Q: What does HSE06 with independent particles, at long wavelengths give for stannite Cu2CdSiTe4 [No. 121]?
A: The long-wave birefringence by independent particles on HSE06's bands is 0.081 and the long-wave refractive index by independent particles on HSE06's bands is 2.94.